Formula & Space group & Theory & Result \\
\hline
Sn$_{2}$NiBa$_{3}$O$_{9}$ & P$\bar{3}$m1, No. 164 & r²SCAN+U & local magnetic moment on Ni 1.09 Bohr magnetons \\
C$_{22}$H$_{28}$MnN$_{4}$O$_{6}$ & P$\bar{1}$, No. 2 & r²SCAN+rVV10 & local magnetic moment on Mn 4.23 Bohr magnetons \\
Am$_{2}$RbSbS$_{8}$ & Cm, No. 8 & r²SCAN+rVV10 & local magnetic moment on Am 5.55 Bohr magnetons \\
CsZnNpS3 & Cmcm & r²SCAN+rVV10 & local magnetic moment on Np 3.65 Bohr magnetons \\
Al$_{4}$IrRh$_{2}$Ni & R$\bar{3}$m, No. 166 & r2SCAN meta-GGA & local magnetic moment on Ni 0.52 Bohr magnetons; local magnetic moment on Rh 0.24 Bohr magnetons; local magnetic moment on Ir 0.10 Bohr magnetons \\
Cr2P3TeO12 & Cc & r²SCAN+U & local magnetic moment on Te 0.19 Bohr magnetons \\
AuPd$_{8}$ & I4/mmm, No. 139 & r2SCAN meta-GGA & local magnetic moment on Au 0.06 Bohr magnetons \\
PtRhCo$_{4}$ & Cmcm, No. 63 & r2SCAN meta-GGA & local magnetic moment on Rh 0.87 Bohr magnetons; local magnetic moment on Pt 0.41 Bohr magnetons \\